DFT results

* ZnGeN2 (010) deposited on cubic HfO2 (110): r2SCAN+rVV10 work per unit area to separate the interface into two free surfaces 1.78 J/m², minimum interfacial distance 1.73 Å, potential step due to the interface dipole 1.92 eV
* Bi (0001)/CdF2 (110) interface: r2SCAN+rVV10 (remark: this method failed a lab check: a work of adhesion's change between two substrates) reversible work per unit area to separate the interface into two free surfaces 0.56 J/m², work of adhesion (limited to the metal's work of cohesion) 0.56 J/m², equilibrium wetting angle θeq 38 °
* P63/mmc MoS2(0001) on Fm-3m Mg2Sn(111): r2SCAN+rVV10 work per unit area to separate the interface into two free surfaces 0.509 J/m², minimum interfacial distance 2.68 Å, potential step due to the interface dipole 1.16 eV
* Fm-3m K2Se(110) on P-4m2 Ga2AsP(112) [zincblende (110)], fit 4: r2SCAN+rVV10 work per unit area to separate the interface into two free surfaces 0.449 J/m², minimum interfacial distance 2.45 Å, potential step due to the interface dipole -1.94 eV
* AlP (110) deposited on Ge (110): r2SCAN+rVV10 reversible work per unit area to separate the interface into two free surfaces 2.22 J/m², minimum distance across the interface 2.39 Å, interface dipole barrier -0.21 eV
* Pd (111) deposited on Mo5Si3 (110): r2SCAN+rVV10 work per unit area to separate the interface into two free surfaces 4.68 J/m², minimum interfacial distance 2.45 Å, work function of Pd minus that of Mo5Si3 0.74 eV
* ScAlN2 (010) [wurtzite (10-10)] deposited on Ba2BiSbO6 (11-20): r2SCAN+rVV10 work per unit area to separate the interface into two free surfaces 1.98 J/m², minimum interfacial distance 2.03 Å, potential step due to the interface dipole -0.938 eV
* SrZrN2 (10-14) deposited on CaWO4 (112): r2SCAN+rVV10 work per unit area to separate the interface into two free surfaces 1.06 J/m², minimum interfacial distance 2.37 Å
* VH2 (111) deposited on Sr2Sn (100): r2SCAN+rVV10 (remark: this method failed a lab check: work of separation) work per unit area to separate the interface into two free surfaces 0.78 J/m²
* Ga(010) on TiSi2(111) (C49 structure): r2SCAN+rVV10 reversible work per unit area to separate the interface into two free surfaces 1.71 J/m², work of adhesion (limited to the metal's work of cohesion) 1.71 J/m², equilibrium wetting angle θeq 73 °, interlayer distance at the interface 1.67 Å
* YH2 (111) deposited on TiC (100): r2SCAN+rVV10 work per unit area to separate the interface into two free surfaces 2.04 J/m², minimum interfacial distance 1.97 Å, work function of YH2 minus that of TiC -1.64 eV
* P42/mnm IrO2(110) on R-3 Mo3Te4(10-11): r2SCAN+rVV10 work per unit area to separate the interface into two free surfaces 1.16 J/m², minimum interfacial distance 2.02 Å, work function of IrO2 minus that of Mo3Te4 0.977 eV
* I4/m Zr5Te4(110) on C2/c CaGa4O7(110): r2SCAN+rVV10 (remark: this method failed a lab check: work of separation) work per unit area to separate the interface into two free surfaces 1.51 J/m²
* AuSn (10-10) deposited on orthorhombic SrZrO3 (010): r2SCAN+rVV10 (remark: this method failed a lab check: work of separation) work per unit area to separate the interface into two free surfaces 0.785 J/m²
* ZnO (10-10) deposited on CaMoO4 (101): r2SCAN+rVV10 work per unit area to separate the interface into two free surfaces 1.04 J/m², minimum interfacial distance 1.99 Å, potential step due to the interface dipole 1.45 eV
* TiRu (111) deposited on La2TiO5 (001): r2SCAN+rVV10 (remark: this method failed a lab check: work of separation) work per unit area to separate the interface into two free surfaces 2.30 J/m²
* P-3m1 Ta2C(0001) on P6/mmm CoSn(0001): r2SCAN+rVV10 work per unit area to separate the interface into two free surfaces 5.31 J/m², minimum interfacial distance 2.55 Å, work function of Ta2C minus that of CoSn 0.34 eV
* ScF3 (110) deposited on ZrS3 (001): r2SCAN+rVV10 work per unit area to separate the interface into two free surfaces 0.09 J/m², minimum interfacial distance 2.99 Å, potential step due to the interface dipole -0.11 eV
* CaCN2 (01-12) deposited on CaSe (100): r2SCAN+rVV10 work per unit area to separate the interface into two free surfaces 0.450 J/m², minimum interfacial distance 2.48 Å, potential step due to the interface dipole -0.798 eV
* R-3m CdCN2(01-12) on R-3c Al2O3(01-12), fit 2: r2SCAN+rVV10 work per unit area to separate the interface into two free surfaces 1.24 J/m², minimum interfacial distance 2.00 Å, potential step due to the interface dipole -1.18 eV
* LiTaO3 (11-20) deposited on MnO2 (100): r2SCAN+rVV10 work per unit area to separate the interface into two free surfaces 2.99 J/m², minimum interfacial distance 1.88 Å, potential step due to the interface dipole -1.47 eV
* cubic TaN (100) deposited on GdGaO3 (001): r2SCAN+rVV10 (remark: this method failed a lab check: work of separation) work per unit area to separate the interface into two free surfaces 2.35 J/m²
* CoSi2 (111) deposited on BeO (11-20): r2SCAN+rVV10 (remark: this method failed a lab check: work of separation) work per unit area to separate the interface into two free surfaces 0.590 J/m²
* CoAl (110)/polar orthorhombic hafnia-structured ZrO2 (110) interface: r2SCAN+rVV10 (remark: this method failed a lab check: a work of adhesion's change between two substrates) reversible work per unit area to separate the interface into two free surfaces 1.89 J/m², work of adhesion (limited to the metal's work of cohesion) 1.89 J/m², equilibrium wetting angle θeq 107 °
* P-62m Pt2Ge(11-21) on Pmmn Ag3Sn(001): r2SCAN+rVV10 work per unit area to separate the interface into two free surfaces 2.21 J/m², minimum interfacial distance 2.60 Å, work function of Pt2Ge minus that of Ag3Sn 0.85 eV
* BaNb7O9 (001) deposited on AgGaS2 (101): r2SCAN+rVV10 (remark: this method failed a lab check: work of separation) work per unit area to separate the interface into two free surfaces 0.83 J/m²
* Pm-3m VRh3(110) on F-43m BN(110): r2SCAN+rVV10 (remark: this method failed a lab check: work of separation) work per unit area to separate the interface into two free surfaces 2.83 J/m²
* P63/m Si3N4(10-10) on Pnma Sb2S3(100): r2SCAN+rVV10 work per unit area to separate the interface into two free surfaces 0.941 J/m², minimum interfacial distance 2.05 Å, potential step due to the interface dipole 0.675 eV
* Rh (001)/B-terminated NbB2 (0001) interface: r2SCAN+rVV10 (remark: this method failed its lab check) reversible work per unit area to separate the interface into two free surfaces 5.22 J/m², work of adhesion (limited to the metal's work of cohesion) 5.22 J/m², equilibrium wetting angle θeq 46 °
* P6/mmm ZrB2(0001) on P63mc AlN(0001)B, fit 2: r2SCAN+rVV10 (remark: this method failed a lab check: work of separation) work per unit area to separate the interface into two free surfaces 4.85 J/m²
* Na3P (0001) deposited on SrO2 (001): r2SCAN+rVV10 work per unit area to separate the interface into two free surfaces 0.35 J/m², minimum interfacial distance 2.26 Å, potential step due to the interface dipole -0.06 eV
* BiCuS2 (001) deposited on In4Se3 (010): r2SCAN+rVV10 work per unit area to separate the interface into two free surfaces 0.27 J/m², minimum interfacial distance 2.47 Å, potential step due to the interface dipole 0.43 eV